DFT results

| Crystal | Space group | Theory | Remark | Result | experimental value |
|---|---|---|---|---|---|
| ScTi₅In₂ | #38 | DFT-r2SCAN | - | Curie point T_c 358 K; MFA critical temperature T_c 572 K | - |
| La2CoMnO6 | C2/m | r2SCAN+U | - | Curie point T_c 289 K; MFA critical temperature T_c 404 K; Curie–Weiss θ 403 K; energy width of the spin-wave spectrum 140 meV; spin-wave stiffness constant D 169 meV Å²; A_exch 3.5 pJ/m | La2CoMnO6 (double perovskite, P21/c): Curie temperature 220 K |
| VO₂ | #12 | r2SCAN+U | - | Curie point T_c 148 K; MFA critical temperature T_c 204 K; Curie–Weiss θ 204 K; energy width of the spin-wave spectrum 166 meV; spin-wave stiffness constant D 195 meV Å²; A_exch 2.4 pJ/m | VO2 (rutile, P42/mnm): Curie-Weiss temperature -720 K (magnetic susceptibility) |
| BaIr₃Zn₂ | #191 | DFT-r2SCAN | - | Curie point T_c 88 K; MFA critical temperature T_c 115 K; Curie–Weiss θ 115 K; energy width of the spin-wave spectrum 371 meV | - |
| HfCoRu2C | P4/mmm | DFT-r2SCAN | - | Curie point T_c 285 K; MFA critical temperature T_c 336 K; Curie–Weiss θ 336 K; energy width of the spin-wave spectrum 260 meV | - |
| K₂MnBr₆ | #14 | r2SCAN+U+rVV10 | - | Curie point T_c 12 K; MFA critical temperature T_c 16 K; Curie–Weiss θ 16 K; energy width of the spin-wave spectrum 4.0 meV; spin-wave stiffness constant D 23 meV Å²; A_exch 0.10 pJ/m | - |
| Cs₂VBr₅Cl | #42 | r2SCAN+U+rVV10 | - | Curie point T_c 2.0 K; MFA critical temperature T_c 2.8 K; Curie–Weiss θ 2.8 K; energy width of the spin-wave spectrum 3.6 meV; spin-wave stiffness constant D 11 meV Å²; A_exch 0.02 pJ/m | - |
| Ti₂VZn | #123 | DFT-r2SCAN | - | Curie point T_c 739 K; MFA critical temperature T_c 879 K; Curie–Weiss θ 879 K; energy width of the spin-wave spectrum 338 meV | - |
| V₃Cr₃Mn₂ | #47 | DFT-r2SCAN | may be wrong, to judge by measurements | Curie point T_c 2660 K; MFA critical temperature T_c 3640 K; Curie–Weiss θ -7190 K; energy width of the spin-wave spectrum 928 meV | - |
| MnAl₂AsO₈ | #65 | DFT-r2SCAN | - | Curie point T_c 90 K; MFA critical temperature T_c 132 K; Curie–Weiss θ 132 K; energy width of the spin-wave spectrum 43 meV | - |
| TlFeTc₂O₈ | #2 | DFT-r2SCAN | - | Curie point T_c 314 K; MFA critical temperature T_c 628 K; Curie–Weiss θ 628 K; energy width of the spin-wave spectrum 168 meV | - |
| cubic spinel CdCr₂O₄ | - | r2SCAN+U | - | Curie point T_c 22 K; MFA critical temperature T_c 35 K; Curie–Weiss θ 35 K; energy width of the spin-wave spectrum 10 meV; spin-wave stiffness constant D 7.4 meV Å²; A_exch 0.22 pJ/m | Curie-Weiss temperature -88 K (spinel) |